Simulation summary

Calculations on V3SbH in Ama2 with PBEsol+DMFT at 600 K with a fixed double counting yield a magnetic ions' share of the states at the poorer edge of the gap by DMFT, taken as 0 if there is no gap or a wide band sets it of 0.0 %. Calculations on hcp Zn in P63/mmc (+3.6% uniaxial strain along [11-20], other dimensions held) with r2SCAN meta-GGA yield a density of states within about 0.2 eV of the Fermi level of 0.222 states/eV per atom, a mean Fermi velocity of 13.23 10⁵ m/s, a Drude plasma energy (mean over directions) of 9.197 eV and a resistivity times mean free path, ρλ (mean over directions) of 8.968 10⁻¹⁶ Ω m². Experiment gives unstrained Zn (P63/mmc) a plasma energy of 10 eV. With r2SCAN+rVV10 with independent particles and HSE06's gap, we obtain for BaSn₂S₅ in Pccn an electronic permittivity by independent particles of 6.30, a spread of the onset of absorption between polarisations of 0.19 eV, a limiting solar efficiency of a film 500 nm thick of 8.1 % and an absorption coefficient at 589 nm of 0.00 per μm. Calculations on half-Heusler LiMgP in F4̄3m with r2SCAN meta-GGA yield a magnetic moment of 0.00 μB per atom.